Simulation summary

Compound; Space group; Theory; Result
Cd2ScTaO6; P2_1/c, #14; r²SCAN; "principal EFG component Vzz at the Ta site 7.56 ×10²¹ V/m²; electric field gradient asymmetry η at the tantalum nucleus 0.40; absolute value of the nuclear quadrupole coupling constant of tantalum 579 MHz; maximum tantalum nuclear quadrupole resonance (NQR) frequency 122 MHz"
TiCrSb; Pnma, #62; r²SCAN; "principal EFG component Vzz at the Ti site -2.37 ×10²¹ V/m²; electric field gradient asymmetry η at the titanium nucleus 0.58; absolute value of the nuclear quadrupole coupling constant of titanium 14.2 MHz; maximum titanium nuclear quadrupole resonance (NQR) frequency 2.93 MHz; principal EFG component Vzz at the Cr site 2.00 ×10²¹ V/m²; electric field gradient asymmetry η at the chromium nucleus 0.34"
RhIn5; Pmma, #51; r²SCAN; "principal EFG component Vzz at the Rh site -2.34 ×10²¹ V/m²; electric field gradient asymmetry η at the rhodium nucleus 0.49"
V3Zn3C; Fd-3m, #227; r²SCAN; "principal EFG component Vzz at the V site -6.67 ×10²¹ V/m²; electric field gradient asymmetry η at the vanadium nucleus 0.00; absolute value of the nuclear quadrupole coupling constant of vanadium 8.39 MHz; maximum vanadium nuclear quadrupole resonance (NQR) frequency 1.80 MHz; principal EFG component Vzz at the C site -0.35 ×10²¹ V/m²; electric field gradient asymmetry η at the carbon nucleus 0.00"
YNi2In5; Immm, #71; r²SCAN; "principal EFG component Vzz at the Y site 6.77 ×10²¹ V/m²; electric field gradient asymmetry η at the yttrium nucleus 0.04; principal EFG component Vzz at the Ni site 0.32 ×10²¹ V/m²; electric field gradient asymmetry η at the nickel nucleus 0.09; absolute value of the nuclear quadrupole coupling constant of nickel 1.23 MHz; maximum nickel nuclear quadrupole resonance (NQR) frequency 0.618 MHz"
Fe2Pd9In; P4/mmm; r²SCAN; "principal EFG component Vzz at the Fe site -0.08 ×10²¹ V/m²; electric field gradient asymmetry η at the iron nucleus 0.00; principal EFG component Vzz at the In site 0.73 ×10²¹ V/m²; electric field gradient asymmetry η at the indium nucleus 0.00; absolute value of the nuclear quadrupole coupling constant of indium 13.6 MHz; maximum indium nuclear quadrupole resonance (NQR) frequency 2.26 MHz"
La4Y3ScS8; R-3m, #166; r²SCAN; "principal EFG component Vzz at the Y site 0.75 ×10²¹ V/m²; electric field gradient asymmetry η at the yttrium nucleus 0.38; principal EFG component Vzz at the Sc site -0.06 ×10²¹ V/m²; electric field gradient asymmetry η at the scandium nucleus 0.00; absolute value of the nuclear quadrupole coupling constant of scandium 0.333 MHz; maximum scandium nuclear quadrupole resonance (NQR) frequency 0.071 MHz"
Ba2MgPt2Sn3; Cm, #8; r²SCAN; "principal EFG component Vzz at the Mg site 2.69 ×10²¹ V/m²; electric field gradient asymmetry η at the magnesium nucleus 0.19; absolute value of the nuclear quadrupole coupling constant of magnesium 12.9 MHz; maximum magnesium nuclear quadrupole resonance (NQR) frequency 3.85 MHz"
Ag2HgSnTe2S2; Fmm2; r2SCAN+rVV10; "principal EFG component Vzz at the Ag site 5.84 ×10²¹ V/m²; electric field gradient asymmetry η at the silver nucleus 0.51; principal EFG component Vzz at the Sn site -0.76 ×10²¹ V/m²; principal EFG component Vzz at the Te site -46.8 ×10²¹ V/m²; electric field gradient asymmetry η at the tellurium nucleus 0.78"
Zr4C2Te; R-3m; r²SCAN; "principal EFG component Vzz at the C site 0.09 ×10²¹ V/m²; electric field gradient asymmetry η at the carbon nucleus 0.00; principal EFG component Vzz at the Te site 11.7 ×10²¹ V/m²; electric field gradient asymmetry η at the tellurium nucleus 0.00"
Np3Se4; I-43d; r²SCAN; "principal EFG component Vzz at the Se site 3.34 ×10²¹ V/m²; electric field gradient asymmetry η at the selenium nucleus 0.36"
CaIn2F8; C2/m, #12; r²SCAN; "principal EFG component Vzz at the Ca site 2.46 ×10²¹ V/m²; electric field gradient asymmetry η at the calcium nucleus 0.55; absolute value of the nuclear quadrupole coupling constant of calcium 2.43 MHz; maximum calcium nuclear quadrupole resonance (NQR) frequency 0.504 MHz; principal EFG component Vzz at the In site 4.75 ×10²¹ V/m²; electric field gradient asymmetry η at the indium nucleus 0.01"
CaPdSn2; Cmcm, #63; r²SCAN; "principal EFG component Vzz at the Ca site -1.24 ×10²¹ V/m²; electric field gradient asymmetry η at the calcium nucleus 0.82; absolute value of the nuclear quadrupole coupling constant of calcium 1.22 MHz; maximum calcium nuclear quadrupole resonance (NQR) frequency 0.242 MHz; principal EFG component Vzz at the Sn site 13.2 ×10²¹ V/m²; electric field gradient asymmetry η at the tin nucleus 0.50"
C14H28Cu2O20; P-1; r2SCAN+rVV10; "principal EFG component Vzz at the Cu site -17.2 ×10²¹ V/m²; electric field gradient asymmetry η at the copper nucleus 0.44; absolute value of the nuclear quadrupole coupling constant of copper 91.7 MHz; maximum copper nuclear quadrupole resonance (NQR) frequency 47.3 MHz"
LaYCo2Ga2; P-3m1, #164; r²SCAN; "principal EFG component Vzz at the Co site 6.88 ×10²¹ V/m²; electric field gradient asymmetry η at the cobalt nucleus 0.02; absolute value of the nuclear quadrupole coupling constant of cobalt 69.8 MHz; maximum cobalt nuclear quadrupole resonance (NQR) frequency 15.0 MHz; principal EFG component Vzz at the Ga site 12.4 ×10²¹ V/m²; electric field gradient asymmetry η at the gallium nucleus 0.31"
Mg2RhGeSi; C2/m, #12; r²SCAN; "principal EFG component Vzz at the Rh site -6.89 ×10²¹ V/m²; electric field gradient asymmetry η at the rhodium nucleus 0.27; principal EFG component Vzz at the Ge site -5.17 ×10²¹ V/m²; electric field gradient asymmetry η at the germanium nucleus 0.61; absolute value of the nuclear quadrupole coupling constant of germanium 24.5 MHz; maximum germanium nuclear quadrupole resonance (NQR) frequency 3.95 MHz"